CaLaLiIn [F4̄3m] / r2SCAN / unit cell volume (Z = 4): 473.6 Å³
ZnV₂O₆ [C2] / PET-OMat-S (machine-learned potential) (remark: doubtful: the cell's symmetry or starting geometry may have kept it from a lower structure) / unit cell volume: 262.7 Å³ / number of atoms in the cell: 18
ZrTa2Ti3Ge2Si [Amm2] / rSCAN / cell volume: 298.3 Å³ / number of formula units Z: 2
CaAu₂SiSe₄ [I222] / MACE-MPA-0 (machine-learned potential) / volume of the unit cell: 454.7 Å³ / number of atoms in the cell: 16
Mg₂PN₃ [Cmc2₁] / PBEsol / conventional cell volume (Z = 4): 259.4 Å³
CuPt-ordered Ga2PAs [R3m] / WC / conventional cell volume (hexagonal axes): 262.0 Å³ / number of atoms in the cell: 12
V₃FeN [Cmcm] / HISS / volume of the conventional unit cell: 211.3 Å³ / number of atoms in the cell: 20 / volume per atom: 10.57 Å³
Na₂MnCl₅ [C2/m] / r²SCAN+U / volume of the unit cell (16 atoms): 414.2 Å³
rock-salt ScS [Fm-3m] / PBEsol / volume of the unit cell: 136.8 Å³ / number of atoms in the cell: 8
GaSeBr [P3m1] / HSE06+D3 / volume of the unit cell (3 atoms): 80.07 Å³
Tl₄Au₄Se₂TeS [Imm2] / LDA / unit cell volume: 631.0 Å³ / number of atoms in the cell: 24
WVSi₄ [P4/mmm] / PBEsol / unit-cell volume (Z = 1): 77.72 Å³
Ca₂Pt₂Pd₂P₃ [I4̄m2] / r2SCAN / unit cell volume (Z = 2): 321.4 Å³
In₄WO₅ [P2₁/c] / r2SCAN / unit-cell volume: 1372 Å³ / number of formula units Z: 8
LaMnPdSb₂ [P4/nmm] / PBEsol / volume of the unit cell (Z = 2): 216.8 Å³
NbVO₅ [P4/nmm] / PBEsol / unit cell volume: 185.7 Å³ / number of atoms in the cell: 14